DFT results

DFT-r2SCAN predicts that Y<sub>2</sub>CuAuAl<sub>6</sub> in P4mm has a hyperbolic bandwidth of 0.00 eV and an absorptive part ε<sub>2</sub> of the interband dielectric function averaged from 800 to 2500 nm of 37.
r2SCAN+rVV10 predicts that thortveitite-type Sc<sub>2</sub>Ge<sub>2</sub>O<sub>7</sub> in C2/m has a mass density of 4.24 g/cm^3, a ΔE vs. competing phases of 37 meV/atom and a crystal binding energy relative to isolated atoms of 6.13 eV per atom.
DFT-r2SCAN predicts that LiYRuH<sub>6</sub> in F-43m has a r2SCAN-calculated gap in the absence of spin-orbit effects of 3.02 eV.
r2SCAN+rVV10 gives NiBi<sub>3</sub> in Pnma a Δa/a (%) per 1% ΔV/V of 0.38, a percent change in lattice parameter b per 1% change in volume of 0.02 and a percentage change in lattice constant c for a volume change of 1% of 0.60.
r2SCAN + SOC predicts that electron transport in BeAl<sub>2</sub>SiN<sub>4</sub> in I-42m has a S (900 K, doping 1e+18 cm⁻³) of -561 μV K⁻¹, a S (900 K, doping 1e+19 cm⁻³) of -367 μV K⁻¹ and a S (900 K, doping 1e+20 cm⁻³) of -197 μV K⁻¹.
r2SCAN+U shifted to the HSE06 gap gives YAcCr2O8 in F222 a refractive index in the long-wavelength limit of 2.09, an ε<sub>∞</sub> of 4.36, a RI at 589 nm of 2.32, a long-wavelength Δn of 0.150, a birefringence (λ = 589 nm) of 0.187 and an absorption threshold for vertical transitions at α = 1 μm⁻¹ of 2.30 eV.
r2SCAN with HSE06 band edges predicts that interstitial Sb in α-AgSbS2 in C2/c (remark: further charges may be stable) has a zero-phonon energy for hole capture at a centre of charge 0 of 1.16 eV, a Franck-Condon shift d<sub>FC</sub> for capture of a hole by a center of charge 0 of 0.44 eV, a ⟨ħω⟩ (h⁺ capture, initial q = 0) of 11 meV, a S (Huang–Rhys, lower bound) for h⁺ capture at q = 0 of 39.5, a classical activation energy for non-radiative capture of a hole by the defect with charge 0 of 0.30 eV and a vertical emission energy for radiative hole capture by the 0 state of 0.73 eV.
r2SCAN+rVV10 gives SrCuScTe<sub>2</sub>Se in Cmcm (remark: without LO-TO splitting) a top zone-centre optical mode of 235 cm^-1.